DFT results

According to r2SCAN with HSE06 band edges, interstitial O in RbZr2(PO4)3 in R-3c has a (0/+) thermodynamic transition level above the valence band edge of 1.18 eV, a donor ionization energy (0/+) of 5.14 eV, an acceptor ionization energy (-/0) of 2.82 eV, a (-/0) thermodynamic transition level below the conduction band edge of 3.51 eV, a (2-/-) thermodynamic transition level above the valence band edge of 3.69 eV and a (2-/-) thermodynamic transition level below the conduction band edge of 2.63 eV.
At the DD-RSH-CAM level, a La vacancy in Ti<sub>2</sub>La<sub>2</sub>SiO<sub>9</sub> in C2/m, #12 (atomic position 4i: 0.11, 0, 0.69) shows a (+/2+) thermodynamic transition level above the valence band edge of 2.32 eV, a (+/2+) thermodynamic transition level below the conduction band edge of 3.22 eV, a (0/+) thermodynamic transition level above the valence band edge of 2.33 eV, a donor ionization energy (0/+) of 3.21 eV, an acceptor ionization energy (-/0) of 2.43 eV and a (-/0) thermodynamic transition level below the conduction band edge of 3.10 eV.